Computed values

intermetallic Sc$_{4}$TiIr$_{5}$ in P4/mmm, (110) facet, film 4.4 angstroms in thickness
functional: PBEsol+DMFT
electronic specific heat coefficient: 12.50 mJ/(mol K²)

niobium tin germanide Nb$_{3}$SnGe$_{5}$ in C2
functional: PBEsol+DMFT
electronic specific heat coefficient: 12.744 mJ/(mol K²)

intermetallic NbCo$_{2}$Zn in Fm$\bar{3}$m, biaxially strained by -1.2% in the (001) plane
functional: PBEsol+DMFT
electronic specific heat coefficient: 15.856 mJ/(mol K²)

Ni2AuSn2 in P3m1, at 12 GPa
functional: PBEsol+DMFT
electronic specific heat coefficient: 4.920 mJ/(mol K²)

intermetallic Zr$_{3}$Ru$_{2}$Pt in P4/mmm
functional: PBEsol+DMFT
electronic specific heat coefficient: 10.332 mJ/(mol K²)

titanium niobium silicide TiNb$_{2}$Si$_{2}$ in P4/mbm
functional: PBEsol+DMFT
electronic specific heat coefficient: 2.995 mJ/(mol K²)

TiHfSSe3 in P3m1, at 1.5 GPa
functional: PBEsol+DMFT
electronic specific heat coefficient: 1.206 mJ/(mol K²)

Zr$_{4}$Ir$_{4}$FeCoNi$_{2}$Al$_{4}$ in I$\bar{4}$2m, biaxially strained by +3% in the (001) plane
functional: PBEsol+DMFT
electronic specific heat coefficient: 47.39 mJ/(mol K²)